First-principles data

Task: estimate the r²SCAN+rVV10 result for Rb3BAsP (space group Cc, no. 9).
Answer: electron effective mass m* 0.58 m_e

Q: What does r²SCAN+rVV10 give for CuCdGaS3 (space group Cm, no. 8)?
A: The mass per unit volume is 4.64 g/cm3, the energy above the convex hull of competing phases is 27 meV/atom and the E_coh per atom is 3.65 eV per atom.

Q: What does DFT-HSE06 give for ZnCdC2N4 (space group P-3m1) (3 + 3 superlattice)?
A: The strong-absorption onset (α = 10 μm⁻¹) is 5.205 eV, the 589 nm reflectivity is 12.49 %, the optical constant n at 589 nm is 2.093, the optical extinction coefficient at a wavelength of 589 nm is 0.000, the optical constant n at 193 nm is 2.087 and the optical extinction coefficient at a wavelength of 193 nm is 1.410.

Q: What does DFT-r2SCAN give for AgTi4Se8 (space group R-3m, no. 166)?
A: The volume magnetization μ0M is 0.031 T and the spin polarization at the Fermi level is 41 %.